Calculated properties

When Bi2Te3-type indium(III) telluride [R-3m] is calculated with r2SCAN+rVV10 (remark: has imaginary modes), the lowest phonon frequency ω_min (imaginary shown as negative) is -38 cm⁻¹ and the maximum phonon frequency is 157 cm⁻¹.
When intermetallic La₆Mg₂₀In₃ [R-3m] is calculated with r2SCAN meta-GGA, the enthalpy of formation is -0.21 eV/atom.
We ran RPBE on the (112) surface plane of MgZnSe₂ (magnesium zinc selenide) [P-4m2] (remark: relaxed again to a volume 8% larger than its try's) and found that its E_ads(H) from RPBE is 1.70 eV.
When BaPdAs [P-6m2] is calculated with r2SCAN+rVV10, the number of electrons in occupied 4p states per As atom is 4.2 and the arsenic 4p band centre (filled states only, Fermi level at zero) is -2.28 eV.
We ran HSE06 hybrid DFT on Zn on Ga's site in zinc-blende GaAs [F-43m] and found that its spin magnetic moment in the -1 charge state is 0 Bohr magnetons.
When intermetallic Ca₃Co₄Ga₄ [I-43m] is calculated with r2SCAN meta-GGA, the Drude plasma energy ħΩ_p is 1.25 eV, the r.m.s. Fermi speed is 2.14 ×10⁵ m/s and the ρλ is 73.2 ×10⁻¹⁶ Ω m².
We ran r2SCAN+rVV10 on HgCdBe₂S₄ (mercury cadmium beryllium sulfide) [I-42m] and found that its net magnetization is 0.00 μ_B/atom.
We ran r2SCAN meta-GGA on intermetallic Ta₃Be₂ [P4/mbm] and found that its imaginary part of the interband dielectric function at 0.5 eV is 77, its imaginary part of the interband dielectric function at 0.75 eV is 45, its imaginary part of the interband dielectric function at 1 eV is 31, its imaginary part of the interband dielectric function at 1.25 eV is 23, its imaginary part of the interband dielectric function at 1.5 eV is 20 and its imaginary part of the interband dielectric function at 2 eV is 13.
When intermetallic MgCuBi [P6₃mc] is calculated with r2SCAN meta-GGA, the ε1 at 633 nm is 19 and the optical dielectric constant (imaginary part, 633 nm) is 27.
We ran r2SCAN meta-GGA on GaSb3(PO4)6 [R3] and found that its E above hull is 0.0 meV atom⁻¹, its cohesion energy is 5.00 eV/atom, its ρ_calc is 3.79 g/cm^3 and its formation energy with SOC is -2.084 eV/atom.
We ran r2SCAN+rVV10 on I4/mmm Bi₂O₂Se(103) with a R-3m RbLaS₂(10-11) overlayer and found that its W_sep is 0.876 J m-2, its smallest cross-interface atomic separation is 2.34 Å and its interface dipole is -1.11 eV.
When PbSbO₂I [I4mm] is calculated with HSE06+D3, the enthalpy of formation is -1.07 eV/atom.